DFT results

When CdZr5 [Cmmm] is calculated with DFT (PBEsol), the volume of the unit cell is 259.9 Å³ and the number of formula units Z is 2. When LiMoO3(OH)·H2O [P21] is calculated with r²SCAN+rVV10, the volume of the unit cell is 185.0 Å³ and the number of atoms in the cell is 20. We ran DFT (r2SCAN) on LiSbO3 (lithium antimonate) [Pnna] and found that its volume of the unit cell is 216.6 Å³, its number of formula units Z is 4 and its volume per atom is 10.83 Å³. We ran DFT-LDA on Co6TaW [P4/mmm] and found that its volume of the unit cell (8 atoms) is 88.85 Å³ and its volume per atom is 11.11 Å³. We ran GFN1-xTB (tight binding) on AsGa4NP2 [I-42m] and found that its volume of the unit cell (Z = 2) is 320.5 Å³. When MoNi7 [P-6m2] is calculated with MS-B86bl, the volume of the unit cell (8 atoms) is 87.98 Å³. We ran DFT (PBEsol) on fergusonite YNbO4 [C2/c] and found that its volume of the unit cell is 290.0 Å³ and its number of formula units Z is 4. We ran DFT (r2SCAN) on Ge2Ti2V [P4/mbm] and found that its volume of the unit cell (Z = 2) is 154.1 Å³. We ran DFT (PBEsol) on Hf2MoNbO8 [C222] and found that its volume of the unit cell (24 atoms) is 320.5 Å³. When K2Cd(N3)4 [I-4] is calculated with DFT (r2SCAN), the volume of the unit cell is 517.5 Å³ and the number of formula units Z is 2. We ran r²SCAN+rVV10 on BaBiRb [P63/mmc] and found that its volume of the unit cell (6 atoms) is 248.3 Å³. When N6Re4V3 [P-6m2] is calculated with DFT (PBEsol), the volume of the unit cell is 126.1 Å³, the number of formula units Z is 1 and the volume per atom is 9.700 Å³.